crystal, space group, system, functional, result
SrCaZnGe, #216, -, DFT-r2SCAN, reflectivity at 450 nm 58 %; reflectivity at 550 nm 58 %; reflectivity at 633 nm 60 %; reflectivity at 650 nm 60 %
CoMn2O6, #12, -, r2SCAN+U+rVV10 shifted to the HSE06 gap, "n_∞ 2.60; high-frequency dielectric constant 6.76; refractive index n (λ = 589 nm) 2.82; birefringence Δn at long wavelengths 0.564; Δn(589 nm) 0.670; E_onset (direct absorption, α = 1/μm) 2.82 eV"
NbSe3, #11, -, "vdW-DF2, Reuss's bound, as under hydrostatic pressure", bulk modulus B 29 GPa
BaZn2Sb2, Pnma, -, DFT-HSE06, calculated band-gap energy 0.29 eV
Cs3TaO2S2, Imm2, at 1.5 GPa, DFT-HSE06, calculated minimum direct band gap 4.374 eV
Rb2Li2HfTe4, #21, -, r2SCAN+rVV10, formation enthalpy -1.18 eV atom⁻¹
chalcopyrite CuBS2(103)/cubic InSb(100) interface, -, -, r2SCAN+rVV10, work of separation W_sep 0.635 J/m²; shortest nearest-neighbor distance across the interface 2.48 Å; interface dipole barrier 0.345 eV
Mn2VAl, #225, -, DFT-r2SCAN, average Bader volume of Mn 15.5 Å³; average Bader volume of V 12.3 Å³; average Bader volume of Al 12.3 Å³